First-principles data

| Formula | Space group | Case | Method | Surface energy [J/m²] |
|---|---|---|---|---|
| wurtzite InSb | P63mc | (21-30) surface | r2SCAN+rVV10 | 0.50 |
| (010)-oriented M'-TaHoO₄ surface | - | - | r2SCAN | 0.85 |